AcNpO5 (Immm) was studied in r2SCAN, where its E_hull equals 0.0 meV atom⁻¹, its energy of cohesion equals 6.24 eV atom⁻¹, its mass density equals 7.12 g/cm^3 and its SOC-corrected formation energy equals -3.138 eV atom⁻¹.
Within HSE06, tetragonal La-Co-Au-Ga compound LaCoAuGa2 (P4/nmm, no. 129) is found to have a mean atomic volume of 18.9 Å³ per atom.